Computed values

Crystal & Symmetry & Theory & Result \\
\hline
AlAs$_3$O$_9$ & Cc, No. 9 & DFT (r2SCAN) & electron Frohlich coupling 1.92; electron polaron binding 147 meV; electron polaron mass 0.77 m_e; mean longitudinal polar phonon 75 meV \\
Sr$_2$CaAl$_2$As$_4$ & C2/m, No. 12 & r2SCAN+rVV10 and r2SCAN & electron Frohlich coupling 0.731; electron polaron binding 19 meV; electron polaron mass 0.33 m_e; hole Frohlich coupling 0.938; hole polaron binding 25 meV; hole polaron mass 0.65 m_e \\
Ba2SiTe2S2 & P21/m & r2SCAN+rVV10 and r2SCAN & electron Frohlich coupling 1.95; electron polaron binding 40 meV; electron polaron mass 0.89 m_e; hole Frohlich coupling 1.98; hole polaron binding 42 meV; hole polaron mass 0.99 m_e \\
SrAg$_2$SiSe$_4$ & I222, No. 23 & r2SCAN+rVV10 and r2SCAN & electron Frohlich coupling 0.925; electron polaron binding 17 meV; electron polaron mass 0.25 m_e; hole Frohlich coupling 1.16; hole polaron binding 21 meV; hole polaron mass 0.42 m_e \\
BiGaO$_3$ & Pmc2$_1$, No. 26 & DFT (r2SCAN) & electron Frohlich coupling 1.88; electron polaron binding 99 meV; electron polaron mass 0.63 m_e; hole Frohlich coupling 3.02; hole polaron binding 162 meV; hole polaron mass 2.2 m_e \\
K2SiO2(NH2)2 & P21/c & DFT (r2SCAN) & electron Frohlich coupling 3.21; electron polaron binding 141 meV; electron polaron mass 0.95 m_e; mean longitudinal polar phonon 42 meV \\
Ba2TmInSe5 & Cmc21 & r2SCAN+rVV10 and r2SCAN & electron Frohlich coupling 1.15; electron polaron binding 25 meV; electron polaron mass 0.31 m_e; hole Frohlich coupling 2.14; hole polaron binding 47 meV; hole polaron mass 1.4 m_e \\
orthorhombic NaClO4 & Cmcm & DFT (r2SCAN) & electron Frohlich coupling 3.86; electron polaron binding 169 meV; electron polaron mass 1.5 m_e; mean longitudinal polar phonon 41 meV \\